Simulation summary

compound & symmetry & method & result \\
\hline
AsSe4Te & C2/m & r2SCAN+rVV10 & stiffness matrix element C11 37.0 GPa; stiffness matrix element C12 19.1 GPa; stiffness matrix element C13 23.5 GPa; stiffness matrix element C22 88.4 GPa; stiffness matrix element C23 39.1 GPa; stiffness matrix element C33 82.1 GPa \\
CTiV & Pnma & r2SCAN & stiffness matrix element C11 386 GPa; stiffness matrix element C12 95.0 GPa; stiffness matrix element C13 77.0 GPa; stiffness matrix element C22 412 GPa; stiffness matrix element C23 99.0 GPa; stiffness matrix element C33 352 GPa \\
C6H11NO2 & P-1 & r2SCAN+rVV10 & stiffness matrix element C44 11.5 GPa; stiffness matrix element C55 4.8 GPa; stiffness matrix element C66 6.2 GPa; stiffness matrix element C14 -4.6 GPa; stiffness matrix element C15 -3.3 GPa; stiffness matrix element C16 -2.9 GPa \\
BaMnSiSe4 & P21/m & r2SCAN+rVV10 & stiffness matrix element C44 16.3 GPa; stiffness matrix element C55 21.3 GPa; stiffness matrix element C66 11.9 GPa; stiffness matrix element C15 -10.3 GPa; stiffness matrix element C25 -3.8 GPa; stiffness matrix element C35 3.8 GPa \\
Br12Pb3Tl5 & P-62m & r2SCAN+rVV10 & stiffness matrix element C11 25.9 GPa; stiffness matrix element C12 10.9 GPa; stiffness matrix element C13 13.1 GPa; stiffness matrix element C33 21.2 GPa; stiffness matrix element C44 4.0 GPa \\
AgMg2Pd & P4/mmm & r2SCAN & stiffness matrix element C11 145 GPa; stiffness matrix element C12 36.1 GPa; stiffness matrix element C13 78.6 GPa; stiffness matrix element C33 98.8 GPa; stiffness matrix element C44 56.8 GPa; stiffness matrix element C66 16.8 GPa \\
BrCGd & C2/m & r2SCAN+rVV10 & stiffness matrix element C11 79.1 GPa; stiffness matrix element C12 19.5 GPa; stiffness matrix element C13 17.3 GPa; stiffness matrix element C22 102 GPa; stiffness matrix element C23 14.1 GPa; stiffness matrix element C33 39.8 GPa \\
Au2S & Cmcm & r2SCAN & stiffness matrix element C11 169 GPa; stiffness matrix element C12 48.4 GPa; stiffness matrix element C13 40.8 GPa; stiffness matrix element C22 72.8 GPa; stiffness matrix element C23 55.0 GPa; stiffness matrix element C33 77.6 GPa \\